First-principles data

According to the study of a defect (r2SCAN, against HSE06's band edges), nickel in an interstitial position (Ni_i) in orthorhombic ruthenium sesquisilicide has a defect's formation energy in mid-gap, under the growth that favours it of 0.70 eV and an interstitial's formation energy in mid-gap, from its element of 0.13 eV.

At the HSE06 with spin–orbit coupling level, p-type conduction in triclinic KZnB3O6 in P-1, #2 shows a Seebeck coefficient at 600 K (doping 1e+18 per cm³) of 773 μV/K, a Seebeck coefficient at 600 K (doping 1e+19 per cm³) of 575 μV/K, a Seebeck coefficient at 600 K (doping 1e+20 per cm³) of 377 μV/K and a Seebeck coefficient at 600 K (doping 1e+21 per cm³) of 182 μV/K.

According to HSE06, Ba3La2Ti2Nb2O15 in P-3m1 has a calculated least direct gap of 4.04 eV and a calculated band gap with spin-orbit coupling of 4.02 eV.

At the r2SCAN and HSE06 level, monoclinic CaNbSi2O7 in C2, #5 shows an elastic constant (C44) of 74.5 GPa, an elastic constant (C55) of 95.5 GPa, an elastic constant (C66) of 66.1 GPa, an elastic constant (C15) of -21.8 GPa, an elastic constant (C25) of 39.8 GPa and an elastic constant (C35) of 8.7 GPa.